Computed values

Calculations on Hf4AlPC2 in P-6m2, no. 187 with HSE06 yield a lowest ω_opt(Γ) (< 0 if imaginary) of 71.56 1/cm.
Calculations on AlCu in P6/mmm (+2.4% uniaxial strain along [1-100], other dimensions held) with r²SCAN yield a lowest ω_opt(Γ) (< 0 if imaginary) of 92.10 1/cm.
With PET-MAD-S 1.6 (machine-learned potential), we obtain for Na2NiZnO4 in P2/m, no. 10 (under uniaxial strain of +1.2% in the [100] direction) a lowest ω_opt(Γ) (< 0 if imaginary) of 134.2 1/cm.
Calculations on TaNbMoAl in P4mm, no. 99 with PBEsol yield a lowest ω_opt(Γ) (< 0 if imaginary) of 127.7 1/cm, a 300 K lattice-scattering resistivity in the basal plane of 25.11 micro-ohm cm, a c-axis electron-phonon resistivity at 300 K of 44.71 micro-ohm cm, a λ_e-ph of 0.422 and an electronic mean free path at T = 300 K of 4.794 nm.